r²SCAN predicts that KNa2BiBr6 in R3 (-0.8% biaxial strain in the (0001) plane) has a lowest optical phonon at the zone centre (negative if imaginary) of 42.36 cm⁻¹.
r2SCAN+rVV10 gives In2 P4 Sn1 Zn1 in Pmn2$_{1}$ a shear modulus of 38 GPa and a Young's modulus of 96 GPa.
GGA-PBEsol predicts that As1 La1 Ta1 in P4/nmm (remark: without LO-TO splitting) has a top optical phonon of 213 cm⁻¹.
PET-OMat-S (machine-learned potential) predicts that Cu2 Ir1 Mg1 in P4/mmm has a lowest optical phonon at the zone centre (negative if imaginary) of 154.0 cm⁻¹.
PET-OMat-S (machine-learned potential) gives Al1 Ga1 Ge2 Sr2 Zn4 in Amm2 a transverse speed of sound in a polycrystal of 2.535 km/s and an elastic Debye temperature of 303.1 K.
r²SCAN gives SnSiO4 in P2/c a shear modulus (Hill average) of 135.6 GPa, a Young's modulus (Hill average) of 345.6 GPa, a Poisson's ratio (Hill average) of 0.274, a longitudinal speed of sound in a polycrystal of 8.492 km/s and a transverse speed of sound in a polycrystal of 4.737 km/s.
r²SCAN gives a (10$\bar{1}$0)-oriented surface of Ca2 Nb2 O7 in P$\bar{3}$1m a surface ionization energy of 5.83 eV.
r²SCAN gives Rh3 Y1 Zr2 in P4/mmm a plasma frequency of 5.27 eV, a rms Fermi velocity of 5.12 ×10⁵ m/s, a resistivity times mean free path of 9.41 ×10⁻¹⁶ Ω m², a lowest plasma frequency of 5.08 eV, a highest plasma frequency of 5.36 eV and a resistivity times mean free path along best axis of 9.10 ×10⁻¹⁶ Ω m².
r2SCAN, from the Fermi surface predicts that Co1 Ni1 O3 in R$\bar{3}$ has a mean plasma frequency of 1.65 eV.
r²SCAN gives Pd1 Zn2 Zr1 in F$\bar{4}$3m an absorption of a small sphere in water (400 to 700 nm) of 16 μm²/μm³ and an absorption of a small sphere in water (700 to 1350 nm) of 4.6 μm²/μm³.
HSE gives an O self-interstitial in epsilon-Bi$_{2}$O$_{3}$ a transition level above valence band (+2/+1) of 0.56 eV, a transition level below conduction band (+2/+1) of 2.72 eV, a transition level above valence band (+1/0) of 0.86 eV, a transition level below conduction band (+1/0) of 2.42 eV, a transition level above valence band (0/-1) of 1.23 eV and a transition level below conduction band (0/-1) of 2.04 eV.
r²SCAN gives O6 Pb1 Sr2 Zr1 in P2$_{1}$/c (for T = 300 K) a median free path (heat carriers) of 43 nm, a median speed (heat carriers) of 2.9 km/s and a median lifetime (heat carriers) of 11 ps.
BEEF-vdW gives Al1 Hf1 N1 in P4/nmm an elastic constant C33 of 135.6 GPa, an elastic constant C44 of 68.39 GPa, a Poisson's ratio (Hill average) of 0.238, a longitudinal speed of sound in a polycrystal of 5.263 km/s, a transverse speed of sound in a polycrystal of 3.088 km/s and an elastic Debye temperature of 427.5 K.
r2SCAN+rVV10 gives Se2 Y3 in R$\bar{3}$m an energy of formation of -1.64 eV per atom.
r²SCAN predicts that In6Ga2Bi in C2/m has a colour CIELAB (L*) of 94, a colour CIELAB (a*) of 0.00, a colour CIELAB (b*) of 0.00 and a colour CIELAB (C*) of 0.00.
r²SCAN predicts that Al4 Ca1 Hf1 Ni2 in Amm2 has a colour CIELAB (L*) of 79, a colour CIELAB (a*) of -2, a colour CIELAB (b*) of 2 and a colour CIELAB (C*) of 3.
r²SCAN predicts that LuFe4Al8 in I4/mmm (remark: metallic, and in good metals electrons carry most of the heat) has an electronic thermal conductivity by Wiedemann Franz at 300 K (PBEsol) of 33 W/(m K), a bulk over shear modulus of 1.35, a longitudinal sound speed of 6.67 km/s, a transverse sound speed of 4.08 km/s, a mean sound speed of 4.50 km/s, a Debye temperature of 551 K and a minimum lattice thermal conductivity of 1.4 W/(m K).
r²SCAN gives KCoO2 in P4/nmm (+2% biaxial strain in the (001) plane, other dimensions held) (remark: not the ground state) a net moment of 1.00 μB per atom.
r²SCAN predicts that Ca1 Mg2 Sn2 Zn2 in R$\bar{3}$m has a states at Fermi level with spin-orbit coupling of 0.18 per eV per atom.
r²SCAN predicts that Ag1 Cu4 Pd5 in P4/mmm has an electrons per atom (filled shells, Pd 4d) of 9.5, a band centre from the Fermi level (filled shells, Pd 4d) of -2.26 eV, an electrons per atom (filled shells, Cu 3d) of 9.8, a band centre from the Fermi level (filled shells, Cu 3d) of -1.94 eV, an electrons per atom (filled shells, Ag 4d) of 9.8 and a band centre from the Fermi level (filled shells, Ag 4d) of -4.07 eV.
r²SCAN gives Mg4 Sn5 in I4/mmm an electrons per atom (filled shells, Sn 5s) of 1.7, a band centre from the Fermi level (filled shells, Sn 5s) of -6.89 eV, an electrons per atom (filled shells, Sn 5p) of 2.9 and a band centre from the Fermi level (filled shells, Sn 5p) of -3.26 eV.
r²SCAN gives NaInSi2O6 in C2/c (at 300 K) a median free path (heat carriers) of 16 nm, a median speed (heat carriers) of 3.5 km/s and a median lifetime (heat carriers) of 4.8 ps.
r2SCAN+U predicts that F6 Nb1 V1 in P$\bar{1}$ has an energy above hull of 5 meV/atom and a density of 3.70 g/cm³.
r²SCAN gives Pt1 Rh2 Ru3 in C2/m an interband ε2 (3 eV) of 19 and an interband ε2 (5 eV) of 4.4.